r2SCAN meta-GGA run on Zr₃RuZn₂ intermetallic (P3̄m1) finished: energy above the ground-state hull = 54 meV atom⁻¹, E_coh per atom = 4.79 eV atom⁻¹, density of states at the Fermi energy = 0.39 per eV per atom, unrenormalized Sommerfeld coefficient γ_0 = 5.52 mJ/(mol K²), ρ = 7.76 g/cm^3
r2SCAN meta-GGA run on Ti₂NbSn intermetallic (Ama2) finished: energy above the ground-state hull = 56 meV atom⁻¹, E_coh per atom = 5.07 eV atom⁻¹, density of states at the Fermi energy = 1.09 per eV per atom, unrenormalized Sommerfeld coefficient γ_0 = 10.28 mJ/(mol K²), ρ = 6.99 g/cm^3, formation energy with SOC = -0.302 eV atom⁻¹